orthorhombic LiTaNb2N4 [#58] was studied in r2SCAN, where its unit cell volume equals 162.2 Å³ and its number of formula units Z equals 2.
orthorhombic BaAu2PbTe4 [#23] was studied in r2SCAN, where its volume of the conventional unit cell equals 573.9 Å³, its number of formula units Z equals 2 and its volume per atom equals 35.87 Å³.
tetragonal HfGaAl2 [#139] was studied in LDA, where its unit cell volume equals 130.4 Å³ and its number of atoms in the cell equals 8.
Within PBEsol, β-germanium(IV) nitride is found to have a unit cell volume of 173.4 Å³ and a number of atoms in the cell of 14.
monoclinic SrSnNbN3 [#13] was studied in r2SCAN, where its conventional cell volume equals 397.9 Å³ and its number of atoms in the cell equals 24.
Within r2SCAN, CaMg2NiSe4 [Fmmm] is found to have a unit cell volume (32 atoms) of 671.8 Å³ and a volume per atom of 20.99 Å³.
triclinic LiCuHPS4 [#1] was studied in SG4, where its unit cell volume equals 138.0 Å³ and its number of atoms in the cell equals 8.
Within PBEsol, tetragonal Fe2Co4AlSi [#129] is found to have a unit cell volume of 174.7 Å³ and a number of formula units Z of 2.
Li2(SH)(SeH) [Pmc21] was studied in r2SCAN, where its conventional cell volume (Z = 2) equals 204.5 Å³.
monoclinic InSb2Se3S3 [#10] was studied in r²SCAN+rVV10, where its unit cell volume equals 445.7 Å³, its number of formula units Z equals 2 and its volume per atom equals 24.76 Å³.
Within r²SCAN+rVV10, monoclinic Cs3Cr2Se4 [#15] is found to have a volume of the unit cell (36 atoms) of 1208 Å³ and a volume per atom of 33.56 Å³.
Within r²SCAN+rVV10, double perovskite La2NiPtO6 is found to have a unit cell volume (Z = 2) of 246.0 Å³ and a volume per atom of 12.30 Å³.